Simulation summary

With r2SCAN meta-GGA, we obtain for Ba3O6RhSr (R-3c) (evaluated at temperature T = 600 K) a median mean free path of heat-carrying phonons of 9.7 nm, a median phonon group velocity (heat-carrying modes) of 2.5 km/s and a median phonon lifetime (heat-carrying modes) of 4.0 ps.
Calculations on CuVO4 (Imma) (at 300 K) with r²SCAN+rVV10 yield a median mean free path of heat-carrying phonons of 14 nm, a median phonon group velocity (heat-carrying modes) of 3.9 km/s and a median phonon lifetime (heat-carrying modes) of 3.1 ps.
With r2SCAN meta-GGA, we obtain for MnSe4V2 (C2/m) (evaluated at temperature T = 600 K) a median mean free path of heat-carrying phonons of 9.3 nm, a median phonon group velocity (heat-carrying modes) of 2.4 km/s and a median phonon lifetime (heat-carrying modes) of 3.9 ps.
Calculations on BiLaO2Te (I4mm) (evaluated at temperature T = 300 K) with r2SCAN meta-GGA yield a median mean free path of heat-carrying phonons of 4.3 nm, a median phonon group velocity (heat-carrying modes) of 1.8 km/s and a median phonon lifetime (heat-carrying modes) of 2.5 ps.
Calculations on SiTe2 (P21/c) (evaluated at temperature T = 300 K) with r²SCAN+rVV10 yield a median mean free path of heat-carrying phonons of 18 nm, a median phonon group velocity (heat-carrying modes) of 1.2 km/s and a median phonon lifetime (heat-carrying modes) of 14 ps.
With r²SCAN+rVV10, we obtain for AlCdSbTe (R3m) (evaluated at temperature T = 600 K) a median mean free path of heat-carrying phonons of 21 nm, a median phonon group velocity (heat-carrying modes) of 1.9 km/s and a median phonon lifetime (heat-carrying modes) of 11 ps.
Calculations on CaNb2O6 (C2/m) (evaluated at temperature T = 600 K) with r2SCAN meta-GGA yield a median mean free path of heat-carrying phonons of 8.8 nm, a median phonon group velocity (heat-carrying modes) of 3.2 km/s and a median phonon lifetime (heat-carrying modes) of 2.7 ps.
Calculations on SeTa2 (P4/nmm) (evaluated at temperature T = 300 K) with r²SCAN+rVV10 yield a median mean free path of heat-carrying phonons of 30 nm, a median phonon group velocity (heat-carrying modes) of 1.9 km/s and a median phonon lifetime (heat-carrying modes) of 14 ps.